| crystal | symmetry | case | functional | remark | result |
|---|---|---|---|---|---|
| Hf2FeIr | Fm-3m | - | r2SCAN | - | DOS near EF (about ±0.4 eV) 0.423 states/eV per atom; spin polarization near EF 44.23 %; highest spin moment of any atom 1.725 μ_B |
| Ta2Se | P4/nmm | N substituting for Se, 1 in 8 | r2SCAN | - | DOS near EF (about ±0.4 eV) 0.463 states/eV per atom |
| BaSrMg2SiGe | Imm2 | - | LDA | - | DOS near EF (about ±0.4 eV) 0.180 states/eV per atom |
| Mg2Ir2Si | C2/m | - | OFR2 | - | DOS near EF (about ±0.4 eV) 0.422 states/eV per atom |
| LaCuO3 | R-3c | Na substituting for La, 1 in 8 | HSE06 | - | DOS near EF (about ±0.4 eV) 0.179 states/eV per atom |
| SrMg2ScAu4 | R-3m | neutral Mg vacancy (V(Mg)), simulation box of 32 atoms | HSE06 | - | DOS near EF (about ±0.4 eV) 0.437 states/eV per atom |
| Lu2Ir2O7 pyrochlore | - | neutral O vacancy (V(O)) (next to 2 Ir), simulation box of 44 atoms | HSEsol | - | DOS near EF (about ±0.4 eV) 0.270 states/eV per atom |
| ordered Hf0.5Ti0.5Si2 | F222 | - | PBEsol | - | DOS near EF (about ±0.4 eV) 0.348 states/eV per atom |
| AuPbBi | Fddd | - | SCAN | - | DOS near EF (about ±0.4 eV) 0.407 states/eV per atom |
| HfCu3S4 | P-43m | - | r²SCAN+SOC | - | DOS near EF (about ±0.4 eV) 0.729 states/eV per atom |
| Mg2Pt3Si | R-3m | neutral Pt-on-Mg antisite (Pt(Mg)), simulation box of 24 atoms | PBEsol | - | DOS near EF (about ±0.4 eV) 0.280 states/eV per atom |
| ScZr4Ni5Sn5 | R3m | - | HSEsol | - | DOS near EF (about ±0.4 eV) 0.301 states/eV per atom |
| Ni4CuAgIn6 | P2/m | [100] axis strained uniaxially by +0.8% | PBEsol | - | DOS near EF (about ±0.4 eV) 0.454 states/eV per atom; E(ε) − E(0) 0.491 meV atom⁻¹; σ (uniaxial, tension positive) 1.096 GPa |
| MgAgSn | I4/mmm | Cu substituting for Ag, 1 in 10 | r²SCAN+rVV10 | - | DOS near EF (about ±0.4 eV) 0.342 states/eV per atom |
| NbW3S3Se5 | Pm | - | GFN1-xTB (tight binding) | - | DOS near EF (about ±0.4 eV) 0.335 states/eV per atom |
| Ba2CaPt7Al2 | R-3m | neutral Pt-on-Al antisite (Pt(Al)), simulation box of 48 atoms | PBEsol | doubtful: it relaxed to a cell whose proportions differ from the given one's by over 8% | DOS near EF (about ±0.4 eV) 0.421 states/eV per atom |
| La4AsSe7 | P-4m2 | - | HISS | - | DOS near EF (about ±0.4 eV) 0.130 states/eV per atom |
| Zr2Te | C2/m | neutral Zr vacancy (V(Zr)) (next to 5 Te and 8 Zr), simulation box of 36 atoms | LDA | - | DOS near EF (about ±0.4 eV) 0.850 states/eV per atom |
| NiAgAl3 | P3m1 | - | N12-SX | - | DOS near EF (about ±0.4 eV) 0.173 states/eV per atom |
| TiAg | Fd-3m | - | r2SCAN | - | DOS near EF (about ±0.4 eV) 0.944 states/eV per atom; spin polarization near EF 19.87 %; energy relative to the R-3m ordering 36.09 meV atom⁻¹ |
| SrCa2MgAu4 | R-3m | - | MS0 | - | DOS near EF (about ±0.4 eV) 0.503 states/eV per atom |
| ZrTa2C | C2/m | - | vdW-DF-cx | - | DOS near EF (about ±0.4 eV) 0.539 states/eV per atom |
| Ge6SiC | R3m | neutral Ge vacancy (site 1 of 6), 32-atom cell | SOGGA11 | - | DOS near EF (about ±0.4 eV) 0.222 states/eV per atom |
| Sr5MgZn2 | Fmmm | neutral Zn-on-Mg antisite, 32-atom cell | r2SCAN | - | DOS near EF (about ±0.4 eV) 1.065 states/eV per atom |